Calculated properties

At the DFT-r2SCAN level, Cu5Ag2 (space group I4/mmm) (remark: metallic, and in good metals electrons carry most of the heat) shows a bulk over shear modulus of 4.46, a longitudinal sound speed of 4.29 km/s, a transverse sound speed of 1.78 km/s, a mean sound speed of 2.02 km/s, a Debye temperature of 255 K and a minimum lattice thermal conductivity of 0.79 W/(m K).
According to DFT-r2SCAN, La3Ir4Si4 (space group Immm) (remark: metallic, and in good metals electrons carry most of the heat) has a bulk over shear modulus of 2.35, a longitudinal sound speed of 4.76 km/s, a transverse sound speed of 2.48 km/s, a mean sound speed of 2.77 km/s, a Debye temperature of 306 K and a minimum lattice thermal conductivity of 0.74 W/(m K).
According to DFT-r2SCAN, the yttrium germanide Y$_{2}$Ge$_{5}$ (space group #59) (remark: metallic, and in good metals electrons carry most of the heat) has a bulk over shear modulus of 1.47, a longitudinal sound speed of 4.99 km/s, a transverse sound speed of 2.98 km/s, a mean sound speed of 3.30 km/s, a Debye temperature of 356 K and a minimum lattice thermal conductivity of 0.80 W/(m K).
At the DFT-r2SCAN level, the Ba-Sr-Ca-In compound BaSrCa$_{2}$In$_{4}$ (space group #166) (remark: metallic, and in good metals electrons carry most of the heat) shows a bulk over shear modulus of 1.79, a longitudinal sound speed of 3.37 km/s, a transverse sound speed of 1.90 km/s, a mean sound speed of 2.12 km/s, a Debye temperature of 198 K and a minimum lattice thermal conductivity of 0.39 W/(m K).
According to DFT-r2SCAN, the Lu-In compound LuIn$_{3}$ (space group #221) (remark: metallic, and in good metals electrons carry most of the heat) has a bulk over shear modulus of 2.53, a longitudinal sound speed of 3.24 km/s, a transverse sound speed of 1.65 km/s, a mean sound speed of 1.85 km/s, a Debye temperature of 191 K and a minimum lattice thermal conductivity of 0.44 W/(m K). Experimentally, LuIn3 (Pm-3m) has a Debye temperature of 151 K (AuCu3 type, single crystal, Bloch-Grüneisen fit to resistivity).
According to r2SCAN+U, Co$_{2}$FeGeO$_{6}$ (space group #146) has a bulk over shear modulus of 2.24, a longitudinal sound speed of 7.65 km/s, a transverse sound speed of 4.05 km/s, a mean sound speed of 4.52 km/s, a Debye temperature of 633 K and a minimum lattice thermal conductivity of 1.9 W/(m K).
At the r2SCAN+rVV10 level, La$_{5}$GeBi$_{4}$ (space group #87) (remark: metallic, and in good metals electrons carry most of the heat) shows a bulk over shear modulus of 2.21, a longitudinal sound speed of 3.37 km/s, a transverse sound speed of 1.79 km/s, a mean sound speed of 2.00 km/s, a Debye temperature of 182 K and a minimum lattice thermal conductivity of 0.36 W/(m K).
At the DFT-r2SCAN level, calcium selenite (space group #4) shows a bulk over shear modulus of 1.49, a longitudinal sound speed of 3.60 km/s, a transverse sound speed of 2.14 km/s, a mean sound speed of 2.37 km/s, a Debye temperature of 276 K and a minimum lattice thermal conductivity of 0.67 W/(m K).
At the DFT-r2SCAN level, the Ca-Cu-In compound Ca$_{2}$CuIn (space group #123) (remark: metallic, and in good metals electrons carry most of the heat) shows a bulk over shear modulus of 1.75, a longitudinal sound speed of 4.04 km/s, a transverse sound speed of 2.30 km/s, a mean sound speed of 2.56 km/s, a Debye temperature of 260 K and a minimum lattice thermal conductivity of 0.56 W/(m K).
At the r2SCAN+rVV10 level, cadmium(II) bromide (space group #166) shows a bulk over shear modulus of 2.06, a longitudinal sound speed of 2.60 km/s, a transverse sound speed of 1.41 km/s, a mean sound speed of 1.57 km/s, a Debye temperature of 153 K and a minimum lattice thermal conductivity of 0.32 W/(m K).
At the r2SCAN+U level, Fe2O3 (space group Ia-3) shows a bulk over shear modulus of 2.42, a longitudinal sound speed of 7.85 km/s, a transverse sound speed of 4.05 km/s, a mean sound speed of 4.53 km/s, a Debye temperature of 617 K and a minimum lattice thermal conductivity of 1.9 W/(m K). Measurements on Fe2O3 (R-3c) find a longitudinal speed of sound of 7.91 km/s (298 K). Measurements on Fe2O3 (hematite, R-3c) find a transverse speed of sound of 4.32 km/s (mean value for mineral). Measurements on Fe2O3 (α-Al2O3 type (trigonal), R-3c) find a Debye temperature of 641.2 K (polycrystal, 298 K, from elastic constants, resonance).
At the DFT-r2SCAN level, Hf2PdSi2 (space group C2/m) (remark: metallic, and in good metals electrons carry most of the heat) shows a bulk over shear modulus of 1.99, a longitudinal sound speed of 5.24 km/s, a transverse sound speed of 2.88 km/s, a mean sound speed of 3.21 km/s, a Debye temperature of 375 K and a minimum lattice thermal conductivity of 0.94 W/(m K).
At the DFT-r2SCAN level, the La-Rh-Pd compound La$_{4}$Rh$_{2}$Pd (space group #122) (remark: metallic, and in good metals electrons carry most of the heat) shows a bulk over shear modulus of 3.68, a longitudinal sound speed of 3.21 km/s, a transverse sound speed of 1.44 km/s, a mean sound speed of 1.62 km/s, a Debye temperature of 161 K and a minimum lattice thermal conductivity of 0.38 W/(m K).
At the DFT-r2SCAN level, tetragonal silver tantalate shows a bulk over shear modulus of 1.92, a longitudinal sound speed of 5.93 km/s, a transverse sound speed of 3.29 km/s, a mean sound speed of 3.66 km/s, a Debye temperature of 474 K and a minimum lattice thermal conductivity of 1.3 W/(m K).
At the DFT-r2SCAN level, ZrGeAs (space group #129) (remark: metallic, and in good metals electrons carry most of the heat) shows a bulk over shear modulus of 1.70, a longitudinal sound speed of 5.47 km/s, a transverse sound speed of 3.14 km/s, a mean sound speed of 3.49 km/s, a Debye temperature of 390 K and a minimum lattice thermal conductivity of 0.92 W/(m K).
At the DFT-r2SCAN level, the titanium zinc nitride Ti$_{3}$Zn$_{3}$N (space group #227) (remark: metallic, and in good metals electrons carry most of the heat) shows a bulk over shear modulus of 1.51, a longitudinal sound speed of 6.70 km/s, a transverse sound speed of 3.97 km/s, a mean sound speed of 4.40 km/s, a Debye temperature of 554 K and a minimum lattice thermal conductivity of 1.5 W/(m K).
According to DFT-r2SCAN, Sc6SiP2Te3 (space group C2/m) (remark: metallic, and in good metals electrons carry most of the heat) has a bulk over shear modulus of 1.49, a longitudinal sound speed of 5.73 km/s, a transverse sound speed of 3.41 km/s, a mean sound speed of 3.78 km/s, a Debye temperature of 399 K and a minimum lattice thermal conductivity of 0.88 W/(m K).
According to r2SCAN+rVV10, C$_{24}$H$_{26}$N$_{4}$ (space group #2) has a bulk over shear modulus of 2.59, a longitudinal sound speed of 3.79 km/s, a transverse sound speed of 1.91 km/s, a mean sound speed of 2.15 km/s, a Debye temperature of 308 K and a minimum lattice thermal conductivity of 0.98 W/(m K).
At the r2SCAN+rVV10 level, the lanthanum iridium telluride La$_{2}$IrTe (space group #160) (remark: metallic, and in good metals electrons carry most of the heat) shows a bulk over shear modulus of 2.67, a longitudinal sound speed of 3.53 km/s, a transverse sound speed of 1.77 km/s, a mean sound speed of 1.98 km/s, a Debye temperature of 190 K and a minimum lattice thermal conductivity of 0.41 W/(m K).
At the DFT-r2SCAN level, the Mg-Hf-Ru-Ir compound MgHfRuIr (space group #216) (remark: metallic, and in good metals electrons carry most of the heat) shows a bulk over shear modulus of 2.12, a longitudinal sound speed of 4.84 km/s, a transverse sound speed of 2.61 km/s, a mean sound speed of 2.91 km/s, a Debye temperature of 345 K and a minimum lattice thermal conductivity of 0.89 W/(m K).
At the DFT-r2SCAN level, ErSF (space group P4/nmm) shows a bulk over shear modulus of 1.85, a longitudinal sound speed of 5.20 km/s, a transverse sound speed of 2.92 km/s, a mean sound speed of 3.25 km/s, a Debye temperature of 387 K and a minimum lattice thermal conductivity of 0.98 W/(m K).
At the DFT-r2SCAN level, the Sc-Ir-Zn compound Sc$_{4}$Ir$_{2}$Zn (space group #166) (remark: metallic, and in good metals electrons carry most of the heat) shows a bulk over shear modulus of 3.35, a longitudinal sound speed of 4.58 km/s, a transverse sound speed of 2.12 km/s, a mean sound speed of 2.38 km/s, a Debye temperature of 266 K and a minimum lattice thermal conductivity of 0.69 W/(m K).
At the DFT-r2SCAN level, the nickel germanide Ni$_{5}$Ge (space group #67) (remark: metallic, and in good metals electrons carry most of the heat) shows a bulk over shear modulus of 2.59, a longitudinal sound speed of 5.85 km/s, a transverse sound speed of 2.95 km/s, a mean sound speed of 3.31 km/s, a Debye temperature of 445 K and a minimum lattice thermal conductivity of 1.3 W/(m K).
According to DFT-r2SCAN, Y$_{4}$GaPSe$_{2}$ (space group #10) (remark: metallic, and in good metals electrons carry most of the heat) has a bulk over shear modulus of 1.55, a longitudinal sound speed of 5.12 km/s, a transverse sound speed of 3.02 km/s, a mean sound speed of 3.34 km/s, a Debye temperature of 343 K and a minimum lattice thermal conductivity of 0.74 W/(m K).